Crystal & Space group & System & Theory & Remark & Result & experiment \\
\hline
kröhnkite-type Na$_{2}$Cd(SeO$_{4}$)$_{2}$·2H$_{2}$O & - & - & r2SCAN meta-GGA & - & band gap E$_{g}$ neglecting spin-orbit coupling (r2SCAN) 3.89 eV & - \\
Hg1212 (Ba$_{2}$CaCu$_{2}$HgO$_{6}$) & P4/mmm, #123 & - & r2SCAN and HSE06 & - & electronic dielectric constant 4.37; ε$_{0}$ − ε$_{∞}$ 6.85; refractive index (RI) 2.09; linear birefringence 0.042; below-bandgap Fresnel reflectance 0.124; high-frequency polarizability α$_{∞}$ 24.2 Å³ per formula unit & - \\
hexagonal Mg (0001) on top of rhombohedral BaTiO$_{3}$ (11$\bar{2}$0) & - & - & r2SCAN+rVV10 with HSE06 band edges & this method failed a lab check: a barrier's change between two metals on one substrate & electron barrier height 0.212 eV; hole barrier height 3.45 eV & - \\
Nd$_{0.6}$Ca$_{0.4}$O$_{1.3}$/1L-MoS$_{2}$ insulator-semiconductor interface & - & - & r2SCAN meta-GGA & a learned potential made the glass; this method failed its lab check & dielectric layer mass density 5.131 g/cm3; optical dielectric constant of the insulator 3.711 & - \\
barium arsenide (Ba$_{2}$As) & I4/mmm, #139 & (001) face, terminated by half a plane of Ba over As & r2SCAN+rVV10 & - & direction-averaged surface stress (tensile positive) 1.8 N/m & - \\
Co(CH4N2S)2(SCN)2 & P-1 & - & HSE06 hybrid DFT & - & computed bandgap 3.37 eV & - \\
DyRh3B & Pm-3m & - & DFT (PBEsol) & - & density ρ 11.25 g/cm3; energy relative to the most stable decomposition products -47 meV/atom; electronic density of states at the Fermi level N(E$_{F}$) 0.74 per eV per atom & - \\
C$_{21}$H$_{12}$OSe$_{2}$ & P2/c, #13 & - & r2SCAN+rVV10 & doubtful: the cells may differ in a second way, such as a distortion that only some of them made, so their differences needn't come from the stated change & mean atomic volume 10.5 Å³ per atom & - \\
Sn$_{2}$Se$_{3}$S & Pmn2$_{1}$, #31 & - & r2SCAN+rVV10 & - & ΔE$_{hull}$ 6 meV/atom; energy of cohesion 3.48 eV per atom; density ρ 5.49 g/cm3; SOC-corrected formation energy -0.452 eV per atom & - \\
Au12In3Bi & Amm2 & neutral Au vacancy (site 3 of 7), 32-atom cell & r2SCAN+SOC & - & electronic density of states near the Fermi level (within about 0.4 eV) 0.287 states/eV per atom & - \\
intermetallic Zn$_{2}$Ga$_{6}$Al & R3, #146 & - & r2SCAN meta-GGA & - & plasma frequency 7.21 eV; v$_{F}$,rms 9.97 ×10⁵ m/s; ρ$_{0λ}$ product 10.3 ×10⁻¹⁶ Ω m²; lowest plasma frequency ω$_{p}$ 6.84 eV; largest principal value of ω$_{p}$ 7.38 eV; resistivity × MFP along the best axis 9.83 ×10⁻¹⁶ Ω m² & - \\
Nb$_{3}$P$_{6}$TeO$_{24}$ & R3, #146 & - & r2SCAN meta-GGA & - & ΔE$_{hull}$ 14 meV/atom; energy of cohesion 5.65 eV per atom; density ρ 3.29 g/cm3; SOC-corrected formation energy -2.406 eV per atom & - \\
C$_{12}$H$_{10}$Br$_{4}$ & P$\bar{1}$, #2 & - & HSE06 hybrid DFT & - & computed E$_{g}$^dir 4.56 eV; bandgap calculated with spin–orbit coupling (SOC) 4.48 eV & - \\
intermetallic Sr$_{2}$AgGa$_{5}$ & Cmcm, #63 & - & r2SCAN meta-GGA & - & mean atomic volume 22.4 Å³ per atom & - \\
copper manganese iron sulfide (CuMnFeS$_{4}$) & P4$_{1}$22, #91 & - & r2SCAN meta-GGA & - & net spin moment 0.00 μB/atom & - \\
Mn$_{3}$SbTe$_{3}$ & P6$_{3}$/m, #176 & - & r2SCAN+rVV10 & - & plasma frequency 1.34 eV; v$_{F}$,rms 2.22 ×10⁵ m/s; ρ$_{0λ}$ product 70.6 ×10⁻¹⁶ Ω m²; lowest plasma frequency ω$_{p}$ 0.92 eV; largest principal value of ω$_{p}$ 1.93 eV; resistivity × MFP along the best axis 38.4 ×10⁻¹⁶ Ω m² & - \\
Al$_{2}$Ga$_{4}$As$_{5}$P & Cm, #8 & - & HSE06 hybrid DFT & doubtful: it includes the strain energy of another functional's geometry & formation energy referenced to the Cmc21 phases of Ga$_{2}$AlP$_{3}$ and Ga$_{2}$AlAs$_{3}$ 7.063 meV/atom & - \\
A15 V3Ir & Pm-3n & - & r2SCAN meta-GGA & - & bandgap calculated with spin–orbit coupling (SOC) 0.00 eV & band gap 0 eV (A15, a metal, no gap) \\
intermetallic La$_{4}$Al$_{3}$Sn & Pmm2, #25 & - & r2SCAN meta-GGA & - & bulk modulus 50 GPa & - \\
YSc4Mg2 & Cmmm & - & r2SCAN meta-GGA & - & net spin moment 0.00 μB/atom & - \\
Fe4CoPd2Ni & P4/mmm & - & N12 & - & electronic density of states near the Fermi level (within about 0.4 eV) 0.998 states/eV per atom; spin polarisation of the electronic states near the Fermi level -44.21 %; largest local spin magnetic moment μ$_{spin}$ 2.615 μ_B & - \\
Sc$_{5}$Sb$_{4}$Te & I4/m, #87 & - & r2SCAN+rVV10 & - & shear modulus 44.1 GPa; Young's modulus 110 GPa; Poisson coefficient 0.25; density ρ 5.55 g/cm3; hydrostatic bulk modulus 72.4 GPa; universal elastic anisotropy index 0.91 & - \\
Zr$_{3}$HfSTe$_{7}$ & P3m1, #156 & - & r2SCAN+D3(BJ) & - & E$_{f}$ -1.14 eV per atom & - \\
mercury cobalt plutonium oxide (HgCoPuO$_{6}$) & P$\bar{3}$1c, #163 & - & r2SCAN+U & - & first-neighbor distance r(Co–O) 1.91 Å; first-neighbor distance r(Pu–O) 2.01 Å; first-neighbor distance r(Hg–O) 2.34 Å & - \\
intermetallic NiPt & P2/m, #10 & - & r2SCAN meta-GGA & - & second-order elastic constant C$_{46}$ 24.8 GPa & - \\
lithium barium neptunium sulfide (Li$_{2}$Ba$_{2}$NpS$_{5}$) & C2/m, #12 & - & r2SCAN meta-GGA & - & effective hole mass parallel to b 3.2 m_e; hole mass 3° off the ab-plane normal 7.0 m_e; m$_{h}$ at 3° to [100] 17 m_e & - \\
scandium titanium oxide (Sc$_{2}$TiO$_{5}$) & Cmc2$_{1}$, #36 & - & r2SCAN meta-GGA & - & frequency of the strongest Raman-active phonon 225 cm^-1; percentage of the total Raman spectral area in the strongest line 25; Raman efficiency of the strongest peak 530 ×10⁻⁹ per cm per sr; total Raman scattering efficiency 2100 ×10⁻⁹ per cm per sr; average electronic contribution to the dielectric constant 4.40 & - \\
muriate of potash (KCl) & P6$_{3}$/mmc, #194 & - & r2SCAN meta-GGA & - & net spin moment 0.00 μB/atom & - \\
Ga$_{4}$In$_{2}$AuAgLa$_{2}$ & C2, #5 & - & OFR2 & - & mean atomic volume 21.6 Å³ per atom & - \\
magnesium cadmium mercury telluride (Mg$_{2}$Cd$_{2}$HgTe$_{5}$) & Imm2, #44 & biaxial ε$_{∥}$ = -1.6%, (100) plane & r2SCAN meta-GGA & without LO-TO splitting & highest Γ-point phonon frequency 260 cm^-1 & - \\
alpha-germanium monotelluride & R3m, #160 & germanium interstitial (Ge$_{i}$) & r2SCAN+rVV10 with HSE06 band edges & - & unpaired electron number in the q = +2 state 0.00; unpaired electron number in the q = 0 state 0.00; unpaired electron number in the q = -1 state 1 & - \\
Ga$_{2}$Si$_{2}$S$_{7}$ & C2/m, #12 & - & SevenNet-0 (machine-learned potential) & - & arithmetic mean of the Voigt and Reuss shear moduli 18.51 GPa; polycrystalline Young's modulus (Hill) 47.53 GPa; Poisson's ratio (Hill) 0.283; polycrystalline longitudinal elastic wave velocity v$_{l}$ 4.676 km s⁻¹; v$_{t}$ (polycrystal) 2.570 km s⁻¹; Debye temperature from elastic constants 301.6 K & - \\